Simulation summary

Task: estimate the r2SCAN with HSE06 band edges result for a Li interstitial in orthorhombic YF₃ (remark: further charges may be stable).
Answer: zero phonon line (hole capture at charge 0) 9.05 eV, relaxation energy (hole capture at charge 0) 1.56 eV, mean phonon energy (hole capture at charge 0) 47 meV, lower bound on the Huang Rhys factor (hole capture at charge 0) 33.4, classical barrier to nonradiative capture (hole capture at charge 0) 9.02 eV and emission peak if radiative (hole capture at charge 0) 7.50 eV

Task: estimate the PBE0 result for C on O's site next to F on O's site in β-Ga2O3 (space group C2/m) (remark: C_O–F_O(+5) may not be converged; the host may rearrange around C_O–F_O(+3)).
Answer: transition level above valence band (+5/+3) 2.26 eV

Q: What does r2SCAN+rVV10 give for Ag₂ZnSiS₄ (010) with a Xe (111) overlayer?
A: The work of separation is 0.173 J/m², the shortest distance across is 3.84 Å and the interface dipole is -0.184 eV.

Task: estimate the DFT (r2SCAN) result for Ca₂SrBaAs₂O (space group I4mm) (on the lattice of BaSrCa2Sb2O).
Answer: lowest optical phonon at the zone centre (negative if imaginary) 67.55 cm⁻¹

Task: estimate the DFT (r2SCAN) result for the (011) surface of AlZn₃Ba₄ (space group Pmm2) (top layer half a plane of Ba, then 2 Ba and ZnAl and, on the other side, top layer half a plane of Ba, then 2 Zn).
Answer: mean surface energy 0.60 J/m² and mean tensile surface stress averaged over directions 0.1 N/m

Q: What does r2SCAN+rVV10 give for the ZrTe₂/monolayer InSe junction?
A: The unrelaxed work of separation is 0.279 J/m², the spacing is 3.222 Å, the work function of the contact is 5.051 eV and the change of vacuum level on adding the sheet is -0.016 eV.

Q: What does DFT (PBEsol) give for AgTlSe2 (space group R-3m) (-1.2% biaxial strain in the (11-20) plane) (remark: without LO-TO splitting)?
A: The highest zone-center phonon is 147 cm-1.

Q: What does r2SCAN+U give for MnZn₃O₄ (space group I4̄2m)?
A: The energy above hull is 22 meV/atom and the density is 5.36 g/cm³.

Task: estimate the r2SCAN+rVV10 result for Mg₃Tl₅Br₁₂ (space group P6̄2m).
Answer: nearest neighbours (Mg–Br) 2.67 Å and nearest neighbours (Tl–Br) 3.20 Å

Q: What does r2SCAN with HSE06 band edges give for a Ta-site vacancy in Ta₂Ca₄O₉ (space group P2₁/c) (site 4e at 0.17 0.51 0.34)?
A: The unpaired electrons (charge -5) is 0.00.

Q: What does DFT (r2SCAN) give for MnB₂H₈ (space group I4₁/acd)?
A: The mean Bader basin volume (Mn) is 12.0 Å³, the mean Bader basin volume (B) is 3.6 Å³ and the mean Bader basin volume (H) is 8.8 Å³.

Task: estimate the r2SCAN with HSE06 band edges result for Ho/InAs (110) (remark: this method failed a lab check: a barrier's change between two contacts on one III–V crystal; this method failed a lab check: a barrier's change between two nitrides or other such compounds on Si or Ge; 4f levels left out).
Answer: electron barrier -0.616 eV and hole barrier 0.865 eV

Q: What does DFT (r2SCAN) give for PbSnSb₂O₄ICl (space group Cm) (2 + 2 superlattice)?
A: The electron effective mass is 0.47 m_e.

Task: estimate the hybrid DFT (HSE06) result for LiBiBr4 (space group C2/m).
Answer: theoretical least direct gap 3.17 eV, theoretical band gap with spin-orbit coupling 2.28 eV and theoretical least direct gap with spin-orbit coupling 2.43 eV

Task: estimate the DFT (r2SCAN) result for In₂HgF₂ (space group I4/mmm).
Answer: states at Fermi level with spin-orbit coupling 0.08 per eV per atom

Q: What does r2SCAN+rVV10 give for K3AgS2 (space group R-3c)?
A: The electron density of states mass is 0.49 m_e, the effective density of conduction states at 300 K is 8.5e+18 per cm³, the distance to the next conduction band is 1.00 eV, the hole mass is 8.2 m_e, the hole density of states mass is 15 m_e and the effective density of valence states at 300 K is 1.4e+21 per cm³.

Task: estimate the DFT (r2SCAN) result for Na₂MnN₄H₈ (space group P2₁/c).
Answer: gap slope with pressure 113 meV/GPa, theoretical gap slope with log volume -2.24 eV, theoretical least direct gap slope with log volume -2.24 eV, log moment slope with log volume 0.03 and hydrostatic bulk modulus 19.9 GPa

Q: What does BLYP give for LuYH₂O₂S₂ (space group Pm)?
A: The hole mass (harmonic mean over directions) is 0.982 m_e.

Q: What does r2SCAN+U give for V₃O₅F (space group P2/m)?
A: The magnetisation is 0.51 T.

Q: What does r2SCAN+rVV10 with HSE06 band edges give for Sb₂Se₃ (100) on a PbS (100) substrate?
A: The valence offset (film less substrate) is -1.03 eV.

Task: estimate the DFT (PBEsol) result for SrCaN4 (space group C2) (+1% uniaxial strain along [010]).
Answer: lowest optical phonon at the zone centre (negative if imaginary) 143.0 cm⁻¹

Q: What does DFT (r2SCAN) give for Ga₂Pt₃S₂ (space group R3̄m)?
A: The formation energy is -0.37 eV/atom.

Task: estimate the DFT (r2SCAN) result for Al₉IrSr (space group P6₃/mmc).
Answer: electrons per atom (filled shells, Ir 5d) 8.2, band centre from the Fermi level (filled shells, Ir 5d) -3.98 eV, electrons per atom (filled shells, Al 3p) 2.2 and band centre from the Fermi level (filled shells, Al 3p) -3.75 eV

Q: What does r2SCAN with HSE06 band edges give for a Si-site vacancy in Ba₂Si₅N₈ (space group Pmn2₁) (site 2a at 0 0.6 0.47) (remark: further charges may be stable)?
A: The transition level above valence band (+2/+1) is 0.78 eV, the transition level below conduction band (+2/+1) is 3.35 eV, the transition level above valence band (+1/-1) is 1.14 eV, the transition level below conduction band (+1/-1) is 2.98 eV, the transition level above valence band (-1/-3) is 2.04 eV and the transition level below conduction band (-1/-3) is 2.09 eV.

Task: estimate the DFT (r2SCAN) result for Au₄Mg₂YLa (space group R3̄m).
Answer: states at Fermi level with spin-orbit coupling 0.52 per eV per atom

Q: What does r2SCAN with HSE06 band edges give for interstitial P in Ga3AlP4 (space group I-42m)?
A: The zero phonon line (electron capture at charge +1) is 1.17 eV, the relaxation energy (electron capture at charge +1) is 0.68 eV, the mean phonon energy (electron capture at charge +1) is 16 meV, the lower bound on the Huang Rhys factor (electron capture at charge +1) is 41.7, the classical barrier to nonradiative capture (electron capture at charge +1) is 0.09 eV and the emission peak if radiative (electron capture at charge +1) is 0.49 eV.

Q: What does DFT (r2SCAN) give for PtPd₅Ba₈ (space group I4̄)?
A: The states at the Fermi level per eV per atom of its element (Ba 5d) is 0.49, the states at the Fermi level per eV per atom of its element (Pd 4d) is 0.046 and the states at the Fermi level per eV per atom of its element (Pt 5d) is 0.053.

Q: What does DFT (r2SCAN) give for the P 2p core level of C2H3O7PU (space group P21/c) (reference: CoP, in space group 62)?
A: The binding energy from the valence band top is 130.81 eV, the binding energy shift is 1.31 eV, the initial state part of the shift is -1.23 eV and the screening part of the shift is 2.54 eV.

Q: What does HISS give for Zr substituting for Ta (site 2 of 4) in Ta4WTiC6 (space group P3m1) (1 in 16)?
A: The density of states within about 0.4 eV of the Fermi level is 0.233 states/eV per atom.

Task: estimate the HSE06 with spin–orbit coupling result for holes in Sc₂ZnO₄ (space group Fd3̄m).
Answer: Seebeck coefficient at 300 K (doping 1e+18 per cm³) 700 μV/K, Seebeck coefficient at 300 K (doping 1e+19 per cm³) 502 μV/K, Seebeck coefficient at 300 K (doping 1e+20 per cm³) 306 μV/K and Seebeck coefficient at 300 K (doping 1e+21 per cm³) 126 μV/K

Task: estimate the r2SCAN+rVV10 result for Mg₂V₂O₇ (001) with a Li (110) overlayer (remark: this method failed a lab check: work of separation).
Answer: work of separation 2.22 J/m²

Task: estimate the DFT (r2SCAN) result for MnFeCo2 (space group Fm-3m).
Answer: theoretical band gap 0.00 eV